First-principles data

Crystal, Symmetry, Method, Result
La2NBr2F, Ibam, r2SCAN meta-GGA, electron m* (∥ a) 0.58 m_0; conduction-band effective mass along c 0.59 m_0; electron effective mass me* along the b direction 1.2 m_0
KCo2PdCl8, P-1, r2SCAN+U+rVV10, conduction-band effective mass at 9° from [110] 5.3 m_0; conduction-band effective mass at 8° from [1−10] 9.9 m_0
HgCdGeSe4, I-4, r2SCAN+rVV10, me* in the ab plane 0.13 m_0; conduction-band effective mass along c 0.14 m_0
Pr2GeBr2, P-3m1, r2SCAN+rVV10, me* in the ab plane 0.21 m_0; conduction-band effective mass along c 0.95 m_0